r²SCAN predicts that the Rh-Zn-Sn compound Rh₂ZnSn [P4/mmm, No. 123] has an energy above the convex hull of 45 meV per atom, a cohesion energy of 4.39 eV/atom, a density of states at the Fermi energy of 0.30 per eV per atom, a bare electronic specific heat coefficient γ of 2.80 mJ/(mol K²), a ρ of 10.79 g/cm³ and a formation energy per atom including spin-orbit coupling of -0.481 eV/atom. a learned potential, harmonic, at constant volume, without any electrons' part, on a structure that the potential relaxed and DFT didn't gives the yttrium gold silicide Y₂Au₆Si₃ [P6̄2m, No. 189] a harmonic heat capacity at 298 K by a learned potential of 256 J/(mol K). PET-MAD, harmonic, on a structure that the potential relaxed and DFT didn't predicts that Ti2MoAs5 [C2/m] has an upper edge divided by lower edge of the lowest-frequency gap in the phonon spectrum computed with a machine-learning force field (1 without a gap) of 1, a zero-point vibrational energy (ZPVE) from a machine-learning interatomic potential of 33.5 meV per atom and a vibrational entropy at 298 K from a machine-learning potential of 248.0 J/(mol K). r²SCAN predicts that Na₂MoO₃(SeO₃) [P2₁3, No. 198] has a S_vib(50 K) of 19 J/(mol K), a S_vib(100 K) of 66 J/(mol K), a S_vib(200 K) of 155 J/(mol K), a S_vib(298 K) of 226 J/(mol K), a S_vib(600 K) of 374 J/(mol K) and a S_vib(1000 K) of 495 J/(mol K).